Computed values

Crystal  Space group  Method  Reflectivity at 450 nm [%]  Reflectivity at 550 nm [%]  Reflectivity at 633 nm [%]  Reflectivity at 650 nm [%]
Hf3ZnAl3  C2/m  r2SCAN meta-GGA  47  49  51  52
MgZr3Al  Cmcm  r2SCAN meta-GGA  53  58  57  57